Compound	Space group	System	Theory	Remark	Result
Ta-Au compound Ta8Au	I4/mmm	-	PET-OMat-S (machine-learned potential)	-	wavenumber of the lowest-lying optical phonon at the Brillouin zone centre (negative if imaginary) 75.43 cm^-1
K3BiNp2Se6 (potassium bismuth neptunium selenide)	C2/m	-	r2SCAN+rVV10	-	E above hull 0.0 meV atom⁻¹; cohesive energy E_c 4.13 eV/atom; ρ 5.83 g/cm³; ΔE_f with SOC -1.422 eV/atom
ZnZrO3	R-3c	-	r²SCAN	-	elastic shear modulus 81.5 GPa; Young's modulus E 215 GPa; Poisson's ratio 0.32; ρ 5.65 g/cm³; B 187 GPa; A^U 0.22
O8P2SrZr	P-1	Sr self-interstitial, growth conditions most conducive to defect formation	r2SCAN with HSE06 band edges	further charges may be stable	ΔE_f(q = +2) with the Fermi energy at the VBM -4.58 eV; ΔE_f(q = +1) with the Fermi energy at the VBM 0.30 eV